DFT results

Fe2Sc4Si3Ge (Cm); DFT (PBEsol); unit-cell volume: 316.7 Å³; number of atoms in the cell: 20; volume per atom: 15.84 Å³
trigonal ZnAuLaP2 (P3m1, trigonal); DFT (r2SCAN); volume of the unit cell: 104.2 Å³; number of atoms in the cell: 5; volume per atom: 20.84 Å³
B20 FeGe; DFT (r2SCAN); volume of the conventional unit cell: 105.2 Å³; number of formula units Z: 4
ilmenite FeTiO3 (R-3); DFT (r2SCAN); unit cell volume (hexagonal axes): 307.8 Å³; number of atoms in the cell: 30
rhombohedral TiAl2MgO6 (R3, rhombohedral); DFT (PBEsol); unit cell volume (hexagonal axes): 278.5 Å³; number of atoms in the cell: 30; volume per atom: 9.285 Å³
Na3MnCl5 (I4/mcm); HISS; cell volume V: 877.7 Å³; number of atoms in the cell: 36; volume per atom: 24.38 Å³
trigonal YLuO3 (P3m1, trigonal); DFT (PBE); volume of the conventional unit cell (Z = 1): 66.90 Å³
tetragonal W2TaCu (P4mm, tetragonal); EAM (force field) (remark: doubtful: it relaxed to a cell whose proportions differ from the given one's by over 8%); volume of the unit cell (4 atoms): 62.07 Å³
monoclinic Fe2KO3 (P21/m, monoclinic); r2SCAN+U; unit cell volume (12 atoms): 142.4 Å³; volume per atom: 11.87 Å³
orthorhombic AuCsSe (Cmcm, orthorhombic); DFT (PBEsol); volume of the conventional unit cell (Z = 4): 421.2 Å³; volume per atom: 35.10 Å³
MnTa2O6 (C2/m); DFT (PBEsol); volume of the conventional unit cell: 224.6 Å³; number of atoms in the cell: 18
V2PdCu (P4/mmm); PET-OMat-S (machine-learned potential); conventional cell volume: 53.49 Å³; number of formula units Z: 1
Sm6ReO12 (P21/c); DFT (r2SCAN); unit-cell volume (76 atoms): 1113 Å³; volume per atom: 14.65 Å³
Sr2GeSe3 (P-3m1); DFT (PBEsol); cell volume V: 163.1 Å³; number of atoms in the cell: 6; volume per atom: 27.19 Å³
hcp Cd (P63/mmc, hexagonal); DFT (PBE); cell volume V (2 atoms): 44.74 Å³; volume per atom: 22.37 Å³
orthorhombic Ga5AlCu2La2 (Amm2, orthorhombic); hybrid DFT (HSE06); unit cell volume: 386.9 Å³; number of formula units Z: 2; volume per atom: 19.35 Å³
hexagonal ZnAgTh2Si2 (P-6m2, hexagonal); r2SCAN+rVV10; volume of the unit cell: 129.6 Å³; number of formula units Z: 1; volume per atom: 21.60 Å³
hexagonal In2Cu3Ca4P5 (P-6m2, hexagonal); hybrid DFT (HSE06); conventional cell volume (Z = 1): 292.3 Å³
orthorhombic Sc4Sb3Se (Cmmm, orthorhombic); r2SCAN+SOC; cell volume V (16 atoms): 387.0 Å³; volume per atom: 24.19 Å³
KCuThS3 (Cmcm); DFT (r2SCAN); unit cell volume (Z = 4): 603.1 Å³
orthorhombic TiHfPb2O6 (Amm2, orthorhombic); MACE-MPA-0 (machine-learned potential); unit cell volume: 279.0 Å³; number of formula units Z: 2; volume per atom: 13.95 Å³
monoclinic AcLi2RbSb2 (C2/m, monoclinic); r2SCAN+D3(BJ); volume of the conventional unit cell (12 atoms): 376.6 Å³
tetragonal VGdO4 (I41/amd, tetragonal); PET-OMat-S (machine-learned potential); unit cell volume: 341.8 Å³; number of formula units Z: 4
tetragonal Pb2SnCGe2 (I-4m2, tetragonal); hybrid DFT (HSE06); unit-cell volume: 312.3 Å³; number of atoms in the cell: 12